DFT results

compound  theory  binding energy Eb [meV/Å²]  d_interlayer [Å]  interfacial dipole step ΔV [eV]
Mo0.5W0.5Te2 on MoSeS  r²SCAN+rVV10  17.69  3.609  -0.155
2D heterostructure Mo0.25W0.75Se2/MoSeTe  r²SCAN+rVV10  17.4  3.74  0.0521